DFT results

Within PET-OMat-S (machine-learned potential), HfZr2NbN4 in I4/mmm, No. 139 is found to have a cell volume (16 atoms) of 187.6 Å³.

Within SevenNet-l3i5 (machine-learned potential), Cd2Zn2S3Te in R3m, No. 160 is found to have a conventional cell volume (hexagonal axes) of 605.0 Å³ and a number of formula units Z of 3.